Simulation summary

* LuOBr (space group P4/nmm): rev-vdW-DF2 unit cell volume (6 atoms) 118.4 Å³
* NaLiZnTe2 (space group P3m1): DFT-PBEsol volume of the conventional unit cell (5 atoms) 127.7 Å³
* Al$_{2}$GaPSb$_{2}$ (space group P3m1): PET-OMAD-S (machine-learned potential) unit-cell volume 154.5 Å³, number of formula units Z 1
* Sr4SiGeO8 (space group Cmmm): MACE-MPA-0 (machine-learned potential) unit cell volume 361.2 Å³, number of atoms in the cell 28
* GeSiO$_{4}$ (space group I$\bar{4}$): MACE-MPA-0 (machine-learned potential) unit cell volume 195.3 Å³, number of formula units Z 2
* Mo5WPt2 (space group C2/m): MACE-MPA-0 (machine-learned potential) unit cell volume 250.5 Å³, number of formula units Z 2, volume per atom 15.66 Å³
* CsCl-type MgPd (space group Pm-3m): DFT-r2SCAN unit cell volume (2 atoms) 31.39 Å³
* TiMnCo$_{2}$As$_{2}$ (titanium manganese cobalt arsenide) (space group Pmn2$_{1}$): DFT-r2SCAN unit cell volume (Z = 2) 160.4 Å³
* A15 Nb3Ga (space group Pm-3n): DFT-r2SCAN unit cell volume 137.5 Å³, number of atoms in the cell 8, volume per atom 17.19 Å³
* CoCN$_{2}$ (space group P6$_{3}$/mmc): PET-OMat-S (machine-learned potential) volume of the conventional unit cell (8 atoms) 72.70 Å³
* TaVN$_{2}$ (tantalum vanadium nitride) (space group P3m1): SevenNet-0 (machine-learned potential) unit cell volume 138.2 Å³, number of formula units Z 3, volume per atom 11.51 Å³
* SmAu₄Al₆ (space group I4/mmm, tetragonal): DFT-r2SCAN cell volume 416.9 Å³, number of atoms in the cell 22, volume per atom 18.95 Å³
* Be8Se3S5 (space group Cm): DFT-HSE06 conventional cell volume (32 atoms) 489.9 Å³
* NbNaOBr$_{4}$ (space group P1): rev-vdW-DF2 unit cell volume 187.9 Å³, number of atoms in the cell 7
* Sc-Mg compound ScMg$_{7}$ (space group Im$\bar{3}$m): DFT-r2SCAN cell volume V 363.2 Å³, number of atoms in the cell 16
* Pd$_{6}$Ga$_{2}$O$_{9}$ (palladium gallium oxide) (space group P2/m): DFT-r2SCAN cell volume (34 atoms) 405.6 Å³
* CdCu$_{2}$SiSTe$_{3}$ (space group Cm): BEEF-vdW unit cell volume 430.1 Å³, number of atoms in the cell 16
* Zr$_{3}$N (zirconium nitride) (space group P$\bar{3}$1c): DFT-PBEsol cell volume 285.2 Å³, number of formula units Z 4
* Sc-Pt compound ScPt$_{5}$ (space group P6/mmm): DFT-PBEsol unit-cell volume (Z = 1) 103.4 Å³
* Zr-Zn-Ga compound ZrZnGa (space group F$\bar{4}$3m): vdW-DF-cx volume of the conventional unit cell (12 atoms) 220.9 Å³, volume per atom 18.41 Å³
* Al7InAs8 (space group P-3m1): r²SCAN+D3(BJ) unit cell volume (16 atoms) 295.0 Å³
* SiSn (space group Fm-3m): DFT-PBE unit cell volume 180.7 Å³, number of formula units Z 4
* LuAu2O4 (space group I41/a): DFT-PBEsol volume of the unit cell 345.5 Å³, number of atoms in the cell 28, volume per atom 12.34 Å³
* CsRb2PuI8 (space group P2/m): r²SCAN+U unit cell volume 551.5 Å³, number of atoms in the cell 12
* Mo3TlSe3 (space group P63/m): MACE-MPA-0 (machine-learned potential) volume of the conventional unit cell (Z = 2) 336.8 Å³
* B20 CoSi (space group P2$_{1}$3): DFT-r2SCAN volume of the unit cell (8 atoms) 84.24 Å³
* Al$_{2}$NP (space group P3m1): SevenNet-l3i5 (machine-learned potential) volume of the conventional unit cell 58.77 Å³, number of formula units Z 1
* ZrRu3C (space group Pm-3m): DFT-PBE volume of the unit cell 68.42 Å³, number of atoms in the cell 5, volume per atom 13.68 Å³
* B$_{3}$PSb$_{2}$ (space group P3m1): DFT-r2SCAN conventional cell volume 95.53 Å³, number of atoms in the cell 6, volume per atom 15.92 Å³
* ZrTa$_{6}$C$_{7}$ (zirconium tantalum carbide) (space group C2/m): DFT-PBEsol unit-cell volume 313.0 Å³, number of formula units Z 2, volume per atom 11.18 Å³
* NaErTi$_{2}$O$_{6}$ (sodium erbium titanium oxide) (space group Pmc2$_{1}$): DFT-r2SCAN unit cell volume (20 atoms) 218.4 Å³, volume per atom 10.92 Å³
* TeMoO$_{6}$ (space group P4mm): SevenNet-l3i5 (machine-learned potential) volume of the unit cell (Z = 1) 114.3 Å³, volume per atom 14.29 Å³